Simulation summary

monoclinic Ca-La-Zn compound CaLaZn [Cm, monoclinic] by HISS+SOC → cell volume V 191.1 Å³, number of atoms in the cell 6